r²SCAN gives WTa3SnBi3O16 (P-1) a unit cell volume (48 atoms) of 665.3 Å³.